{"compound": "Pb5SnO8", "space_group": "P2/m", "method": "HSE06", "remark": "relaxed again into space group Cccm", "HSE06 Raman shift of the most intense line above 50 cm⁻¹ [cm⁻¹]": 125, "absolute Raman efficiency of the dominant line above 50 cm⁻¹ at the HSE06 level [10⁻⁹ per cm and steradian]": 440.3, "total Raman dS/dΩ (HSE06, non-LO modes with ω > 50 cm⁻¹) [10⁻⁹ per cm and steradian]": 1223.2, "HSE06 area fraction of the strongest peak in the Raman spectrum [%]": 36, "highest Γ-point phonon frequency without LO–TO splitting (HSE06) [cm⁻¹]": 620}